DFT results

intermetallic YCoRuGa$_2$ (space group I$\bar{4}$m2) by r2SCAN → ε$_2$^inter(3 eV) 10, ε$_2$^inter(5 eV) 6.1
intermetallic ScMg$_3$Ir$_8$ (space group P3m1) by r2SCAN → ε$_2$^inter(0.5 eV) 36, ε$_2$^inter(0.75 eV) 41, ε$_2$^inter(1 eV) 49, ε$_2$^inter(1.25 eV) 49, ε$_2$^inter(1.5 eV) 48, ε$_2$^inter(2 eV) 33
intermetallic Pu$_3$Pd$_4$ (space group R$\bar{3}$) by r2SCAN → ε$_2$^inter(0.5 eV) 56, ε$_2$^inter(0.75 eV) 48, ε$_2$^inter(1 eV) 40, ε$_2$^inter(1.25 eV) 33, ε$_2$^inter(1.5 eV) 28, ε$_2$^inter(2 eV) 19
intermetallic Pd$_5$Zn (space group Cmmm) by r2SCAN → ε$_2$^inter(3 eV) 9.8, ε$_2$^inter(5 eV) 5.3
intermetallic Hf$_2$GaAl (space group Amm2) by r2SCAN → ε$_2$^inter(0.5 eV) 28, ε$_2$^inter(0.75 eV) 20, ε$_2$^inter(1 eV) 18, ε$_2$^inter(1.25 eV) 16, ε$_2$^inter(1.5 eV) 15, ε$_2$^inter(2 eV) 15
La$_7$Bi$_2$SbN$_2$ (space group I4/mmm) by r2SCAN+rVV10 → ε$_2$^inter(0.5 eV) 40, ε$_2$^inter(0.75 eV) 31, ε$_2$^inter(1 eV) 22, ε$_2$^inter(1.25 eV) 14, ε$_2$^inter(1.5 eV) 8.2, ε$_2$^inter(2 eV) 6.2
HfNb4Mn5 (space group P4/mmm) by r2SCAN → ε$_2$^inter(0.5 eV) 16, ε$_2$^inter(0.75 eV) 12, ε$_2$^inter(1 eV) 16, ε$_2$^inter(1.25 eV) 23, ε$_2$^inter(1.5 eV) 32, ε$_2$^inter(2 eV) 43
SrPd4P2 (space group P42/mnm) by r2SCAN → ε$_2$^inter(3 eV) 8.9, ε$_2$^inter(5 eV) 5.9
intermetallic YMg$_2$Ni$_2$ (space group I4/mmm) by r2SCAN → ε$_2$^inter(3 eV) 10, ε$_2$^inter(5 eV) 4.2
palladium platinum gold boride PdPtAuB (space group R3m) by r2SCAN → ε$_2$^inter(3 eV) 12, ε$_2$^inter(5 eV) 7.8
Nb2MoTe6 (space group C2/m) by r2SCAN+rVV10 → ε$_2$^inter(3 eV) 12, ε$_2$^inter(5 eV) 9.6
Y2Ni2In (space group Cmmm) by r2SCAN → ε$_2$^inter(0.5 eV) 61, ε$_2$^inter(0.75 eV) 46, ε$_2$^inter(1 eV) 26, ε$_2$^inter(1.25 eV) 22, ε$_2$^inter(1.5 eV) 22, ε$_2$^inter(2 eV) 15